DFT results

When orthorhombic GaSbO$_4$ (#65) is calculated with HSE, the unit cell volume is 129.0 Å³ and the number of formula units Z is 2.
When Bi4SSeTe4 (Cm, no. 8) is calculated with r2SCAN+D3(BJ), the unit-cell volume is 645.0 Å³ and the number of formula units Z is 2.
When spinel CdY$_2$Se$_4$ (#227) is calculated with GGA-PBEsol, the volume of the conventional unit cell is 1569 Å³ and the number of formula units Z is 8.
We ran GFN1-xTB (tight binding) on Zr3WSSe7 (Pm) (remark: doubtful: it relaxed to a cell whose proportions differ from the given one's by over 8%) and found that its unit cell volume (Z = 1) is 266.5 Å³ and its volume per atom is 22.21 Å³.
We ran PET-OMAD-S (machine-learned potential) on orthorhombic Zr$_2$InAl (#65) and found that its conventional cell volume is 159.9 Å³ and its number of atoms in the cell is 8.
We ran GGA-PBEsol on tetragonal GeWO$_5$ (#107) and found that its unit cell volume is 224.9 Å³ and its number of formula units Z is 2.
When tetragonal NaMgAs (#129) is calculated with LDA, the unit cell volume (6 atoms) is 131.2 Å³.
We ran rMS-RPBEl on CaYZn (I4mm) and found that its unit cell volume is 176.2 Å³ and its number of atoms in the cell is 6.